Calculations on the (102) surface of In4Sb3Se in I-42m with r2SCAN+rVV10 yield a surface energy σ of 0.44 J/m².
With DFT (r2SCAN), we obtain for La₅Si₃O(213) in I4/mcm a surface energy σ of 0.87 J/m².
With DFT (PBEsol), we obtain for MAX-phase GaTi₂C(101̄0) (7.9 Å film) a surface energy σ of 2.75 J/m².
Calculations on the (11-22) surface of Pd2Hg in P-3m1 with r2SCAN+rVV10 yield a surface energy σ of 1.24 J/m².